Computed values

When NaInTe2 (space group I4/mcm) is calculated with DD-RSH-CAM with spin-orbit coupling, the calculated DD-RSH-CAM minimum direct gap minus fundamental gap is 0.26 eV.